## Ag₂BeSiTe₄ (I4̄2m)
DFT (r2SCAN) results
conventional cell volume (16 atoms): 452.0 Å³

## Ti₃Pt₃Ge₂Si (P6̄2m)
DFT (r2SCAN) results
unit cell volume: 138.0 Å³
number of formula units Z: 1
volume per atom: 15.33 Å³

## Rb2AgInSb2 (Ibam)
r²SCAN+rVV10 results
cell volume V (24 atoms): 795.1 Å³

## CmSI (R-3m)
r²SCAN+rVV10 results
cell volume V (hexagonal axes): 585.2 Å³
number of atoms in the cell: 18

## InAlSbAs (Pmm2)
DFT (PBE) results
volume of the unit cell (4 atoms): 118.6 Å³

## NaAlSn₂P₄ (I4̄)
DFT (r2SCAN) results
cell volume: 396.5 Å³
number of atoms in the cell: 16
volume per atom: 24.78 Å³

## Mn₆NiZnSn (P3m1)
DFT (r2SCAN) results
unit-cell volume (Z = 1): 132.2 Å³
volume per atom: 14.69 Å³

## Cu₂CdGeS₃Se (Cm)
DFT (r2SCAN) results
unit cell volume: 328.8 Å³
number of formula units Z: 2
volume per atom: 20.55 Å³

## yttrium palladium borocarbide (I4/mmm)
DFT (r2SCAN) results
unit cell volume: 151.9 Å³
number of formula units Z: 2

## ScAuAg (I4mm)
DFT (PBEsol) results
unit-cell volume (6 atoms): 107.3 Å³
volume per atom: 17.89 Å³

## iron cyanamide (P6₃/mmc)
PET-OMat-S (machine-learned potential) results
remark: not the ground state
unit cell volume (8 atoms): 85.07 Å³

## RaBr2 (Pnma)
r²SCAN+rVV10 results
volume of the unit cell (12 atoms): 430.8 Å³